At the SevenNet-0 (machine-learned potential) level, TlGdTe2 [R-3m] shows a unit cell volume (hexagonal axes, 12 atoms) of 432.1 Å³.
At the r2SCAN level, RhIrCu [P63mc] shows a volume of the conventional unit cell (Z = 2) of 80.04 Å³.
At the PBEsol level, LiMgPdSn-type GaCoFeCr (remark: doubtful) shows a volume of the conventional unit cell of 184.3 Å³ and a number of atoms in the cell of 16.
According to r2SCAN+rVV10, TiHf3Sr4O12 [Im-3m] has a cell volume V of 534.0 Å³ and a number of formula units Z of 2.
At the PBEsol level, BiCsN [C2/m] shows a volume of the conventional unit cell of 434.7 Å³, a number of atoms in the cell of 12 and a volume per atom of 36.23 Å³.
According to r2SCAN+rVV10, W3NaTe3 [P63/m] has a volume of the unit cell of 344.7 Å³ and a number of atoms in the cell of 14.
According to HSE06+D3, SnGa2HgAs4 [I-42m] has a volume of the unit cell of 391.7 Å³ and a number of atoms in the cell of 16.
At the r2SCAN level, Sn2Ba [P63/mmc] shows a unit-cell volume of 217.1 Å³, a number of formula units Z of 2 and a volume per atom of 36.19 Å³.
According to LAK, diamond-cubic Ge has a unit cell volume of 194.4 Å³, a number of atoms in the cell of 8 and a volume per atom of 24.30 Å³.
At the PET-MAD-S 1.6 (machine-learned potential) level, WMo2O9 [Cmmm] shows a volume of the unit cell (Z = 2) of 357.4 Å³.
According to r2SCAN, TmNiGe3 [Cmmm] has a unit cell volume (Z = 4) of 348.8 Å³.
At the HSE06+D3 level, Ag2MoO4 [Fd-3m] (remark: D3 may have made this false) shows a cell volume V of 793.5 Å³ and a number of formula units Z of 8.
According to AM05, VH4O2Cl2 [C2/m] (remark: not the ground state) has a unit cell volume of 227.4 Å³ and a number of formula units Z of 2.
According to r2SCAN, PbF3 [P42/mcm] has a unit cell volume of 253.9 Å³ and a number of formula units Z of 4.
At the r2SCAN level, PtRh2 [P-3m1] shows a volume of the unit cell (3 atoms) of 42.78 Å³.
According to r2SCAN, AlZn2O2N [Pca21] has a unit cell volume (Z = 4) of 270.7 Å³.
According to PBE, InAg [P-6m2] has a cell volume of 42.85 Å³, a number of formula units Z of 1 and a volume per atom of 21.43 Å³.
At the r2SCAN level, Sc2SiS [I41/amd] shows a conventional cell volume (Z = 4) of 306.7 Å³ and a volume per atom of 19.17 Å³.
According to r2SCAN+rVV10, HgPo [Pnnm] has a unit cell volume (Z = 4) of 284.1 Å³.
According to PET-OMat-S (machine-learned potential), Fe2ZnSe4 [C2/m] (remark: doubtful: it relaxed to a cell whose proportions differ from the given one's by over 8%) has a cell volume of 258.7 Å³ and a number of atoms in the cell of 14.
At the r2SCAN level, Os2Mg4NaH13 [P63/mmc] shows a unit cell volume (Z = 2) of 366.8 Å³.
At the rigid-ion Morse (force field) level, GeSiO4 [Cc] shows a unit cell volume of 362.8 Å³, a number of formula units Z of 4 and a volume per atom of 15.12 Å³.
At the r2SCAN level, Fe2Mg [P63/mmc] shows a cell volume V (Z = 4) of 173.6 Å³ and a volume per atom of 14.47 Å³.
At the SevenNet-l3i5 (machine-learned potential) level, Ag3TeS3F [R3m] shows a unit cell volume (hexagonal axes, 24 atoms) of 585.5 Å³.
At the PBEsol level, SrBaO2 [P-6m2] shows a unit-cell volume of 72.87 Å³ and a number of formula units Z of 1.
According to r2SCAN, IrLa2Ca [R-3m] has a volume of the unit cell (hexagonal axes, 12 atoms) of 457.6 Å³.
According to r2SCAN, Hg2Mg2S3Te [Pmmm] has a unit-cell volume of 174.6 Å³ and a number of formula units Z of 1.
According to r2SCAN+D4, C2N2BrCl [Pmmn] has a unit cell volume (12 atoms) of 251.5 Å³ and a volume per atom of 20.96 Å³.
According to r2SCAN, NaTl-type InLi has a unit cell volume (16 atoms) of 316.3 Å³.
At the PBEsol level, AuNa2KSe2 [Pnnm] shows a cell volume of 315.8 Å³ and a number of atoms in the cell of 12.
At the HSE06 level, HgAg2GeSSe3 [Cm] shows a conventional cell volume (Z = 2) of 413.6 Å³.
At the B3LYP level, Bi7AlSi8O28 [P1] shows a unit cell volume (44 atoms) of 603.7 Å³ and a volume per atom of 13.72 Å³.